Computed values

| formula | symmetry | method | result |
|---|---|---|---|
| WCrMg₂O₆ | P1, no. 1 | r²SCAN+U | hole effective mass along a direction 7° from [101̄] 1.4 mₑ; effective hole mass at 12 degrees from the direction perpendicular to the a–c plane 6.9 mₑ; hole effective mass along a direction 9° from [111] 45 mₑ |
| CoCuGeS₄ | Imma, no. 74 | r2SCAN | hole effective mass along the b axis 1.1 mₑ; m*h,∥c 1.2 mₑ; hole mass along the a-axis 1.2 mₑ |
| Re₂La₅O₁₂ | C2/m, no. 12 | r2SCAN | effective mass of holes at 3° to the a-axis 2.7 mₑ; hole effective mass along the b axis 10 mₑ; hole effective mass mh* at 3° from the (001) normal 32 mₑ |
| La2AgPtO6 | C2/m | r2SCAN | hole effective mass along the b axis 2.8 mₑ; hole effective mass along a direction 16° from [101̄] 3.5 mₑ; hole effective mass along a direction 21° from [101] 8.3 mₑ |
| MnSrCl₆ | C2/c, no. 15 | r²SCAN+U+rVV10 | hole effective mass at 22° from the a* axis 4.2 mₑ; hole effective mass along a direction 20° from [101̄] 7.8 mₑ; hole effective mass along the b axis 8.7 mₑ |
| PuNa₂GeTe₄ | P2/m, no. 10 | r²SCAN+rVV10 | effective mass of holes at 4° to the a-axis 0.34 mₑ; hole effective mass along the b axis 0.73 mₑ; hole effective mass mh* at 4° from the (001) normal 1.3 mₑ |
| K2PuNb3O12 | R-3m | r2SCAN | hole effective mass mh* in the (001) plane 4.5 mₑ; m*h,∥c 2.2 mₑ |
| FeY₇Cl₁₂ | R3̄, no. 148 | r²SCAN+rVV10 | hole effective mass mh* in the (001) plane 1.6 mₑ; m*h,∥c 4.7 mₑ |
| CrInF₆ | C2/m, no. 12 | r²SCAN+U+rVV10 | hole effective mass along [101̄] 5.8 mₑ; hole effective mass along [101] 9.6 mₑ |
| alpha-V₂Mn₂O₇ | P1̄, no. 2 | r²SCAN+U | hole effective mass at 9° from the a* axis 2.3 mₑ; hole effective mass along a direction 12° from [011] 5.5 mₑ; effective hole mass at 27 degrees from the direction perpendicular to the a–c plane 16 mₑ |
| C₃₀H₂₄N₆ | P1̄, no. 2 | r²SCAN+rVV10 | effective hole mass along a direction 20 degrees from the crystallographic b axis 5.4 mₑ; hole effective mass mh* at 13° from the (001) normal 7.8 mₑ; effective mass of holes at 13° to the a-axis 15 mₑ |
| C₆H₄Ag₂AsNO₆ | P2₁, no. 4 | r²SCAN+rVV10 | hole effective mass along the b axis 0.79 mₑ; hole mass along the a-axis 2.1 mₑ |